{"compound": "Na2LiSn", "space_group": "P63/mmc", "method": "DFT-r2SCAN", "remark": "the magnetic order is undecided", "largest atomic moment [μB]": 0.05, "magnetisation [T]": 0.02, "size of the spin polarisation at Fermi level [%]": 30}
{"compound": "trigonal strontium nickel niobate (Sr3NiNb2O9)", "space_group": "P-3m1", "method": "r²SCAN+U", "largest atomic moment [μB]": 1.71, "magnetisation [T]": 0.00, "lead of parallel spins over the best other order [meV per magnetic atom]": -2}